| compound | space group | method | remark | result |
|---|---|---|---|---|
| monoclinic Y4AlGaSi4 | C2/m, #12 | r2SCAN-L | - | conventional cell volume 404.8 Å³; number of formula units Z 2 |
| orthorhombic NdIr3Si2 | Imma, #74 | r2SCAN meta-GGA | - | conventional cell volume 392.6 Å³; number of formula units Z 4; volume per atom 16.36 Å³ |
| rhombohedral PtN2O2 | R-3m, #166 | vdW-DF3-opt2 | - | conventional cell volume (hexagonal axes, Z = 3) 203.7 Å³; volume per atom 13.58 Å³ |
| cubic Cd3HgSe4 | P-43m, #215 | optB86b-vdW | - | conventional cell volume 233.9 Å³; number of atoms in the cell 8 |
| triclinic H12CuSnN2O6 | P-1, #2 | r2SCAN+D3(BJ) | - | conventional cell volume (Z = 1) 164.7 Å³ |
| cubic MnRhCoAl | F-43m, #216 | r2SCAN meta-GGA | - | conventional cell volume 201.7 Å³; number of atoms in the cell 16 |
| orthorhombic Al3AsSb2 | Imm2, #44 | r2SCAN meta-GGA | - | conventional cell volume 326.0 Å³; number of formula units Z 2 |
| RuIn3 | P42/mnm | DFT (PBE) | - | conventional cell volume 370.2 Å³; number of formula units Z 4 |
| wurtzite MgSe | P6_3mc, #186 | PBEsol+D3(BJ)+SOC | - | conventional cell volume 101.2 Å³; number of formula units Z 2 |
| B19 WIr | - | SevenNet-0 (machine-learned potential) | - | conventional cell volume 60.85 Å³; number of atoms in the cell 4 |
| monoclinic Sn2Ge2SSe7 | Cm, #8 | PET-MAD-S 1.6+D3(BJ) (machine-learned potential) | - | conventional cell volume (24 atoms) 578.6 Å³ |
| monoclinic AlIn3S4Se2 | Cm, #8 | r2SCAN meta-GGA | - | conventional cell volume 589.6 Å³; number of formula units Z 2 |
| Tl2GeO3 | P21/c | r2SCAN meta-GGA | - | conventional cell volume (24 atoms) 451.7 Å³ |
| monoclinic SrCu2GeS4 | C2, #5 | r2SCAN meta-GGA | - | conventional cell volume 339.0 Å³; number of formula units Z 2 |
| monoclinic Ru2CoNiAl2 | P2/m, #10 | DFT-LDA | doubtful | conventional cell volume (Z = 1) 71.65 Å³ |
| tetragonal Ni12In3Sn | P4/mmm, #123 | HSEsol | doubtful | conventional cell volume 199.3 Å³; number of atoms in the cell 16 |
| trigonal MgHgO2 | P3m1, #156 | DFT (PBE) | - | conventional cell volume 59.98 Å³; number of atoms in the cell 4; volume per atom 14.99 Å³ |
| hexagonal CaEu2Ag3Pb3 | P-6m2, #187 | r2SCAN meta-GGA | - | conventional cell volume 240.6 Å³; number of atoms in the cell 9 |
| orthorhombic Ca3Pd4P4 | Immm, #71 | r2SCAN meta-GGA | - | conventional cell volume (Z = 2) 382.6 Å³ |
| AuSeCl | P-1 | HSE06+D3(BJ) | - | conventional cell volume 153.2 Å³; number of atoms in the cell 6 |
| orthorhombic Cs2CaI3Cl | Immm, #71 | r2SCAN meta-GGA | - | conventional cell volume (Z = 2) 651.8 Å³ |
| Ag6AuGa | P4/mmm | r2SCAN meta-GGA | - | conventional cell volume 137.1 Å³; number of formula units Z 1; volume per atom 17.14 Å³ |
| monoclinic MgHfVN3 | C2/m, #12 | r2SCAN meta-GGA | - | conventional cell volume 247.4 Å³; number of atoms in the cell 24 |
| tetragonal PbSnTe2 | P4/m, #83 | r2SCAN+rVV10 | - | conventional cell volume (16 atoms) 577.0 Å³; volume per atom 36.06 Å³ |
| monoclinic MgAl3GeN5 | P2_1, #4 | r2SCAN meta-GGA | - | conventional cell volume (Z = 8) 872.8 Å³; volume per atom 10.91 Å³ |
| Tl2MnO3 | Imma | r2SCAN+U | - | conventional cell volume (24 atoms) 430.3 Å³ |
| hexagonal ErWSi3 | P6_3/mmc, #194 | r2SCAN meta-GGA | - | conventional cell volume (10 atoms) 172.1 Å³; volume per atom 17.21 Å³ |
| orthorhombic Cr2SiO4 | Fddd, #70 | PBEsol, at 300 K with vibrations, on the crystal relaxed again in that | - | conventional cell volume (56 atoms) 598.1 Å³; volume per atom 10.68 Å³ |
| YTiPd6 | Pmm2 | DFT (PBEsol) | - | conventional cell volume (8 atoms) 125.9 Å³; volume per atom 15.73 Å³ |
| tetragonal MoC2 | I4/mmm, #139 | MACE-MPA-0 (machine-learned potential) | - | conventional cell volume 55.06 Å³; number of atoms in the cell 6 |
| rhombohedral Ta2InC | R3m, #160 | PET-OMAD-S (machine-learned potential) | - | conventional cell volume (hexagonal axes, 12 atoms) 182.9 Å³ |
| orthorhombic CaCu4O3 | Ima2, #46 | r2SCAN meta-GGA | - | conventional cell volume (Z = 8) 807.0 Å³; volume per atom 12.61 Å³ |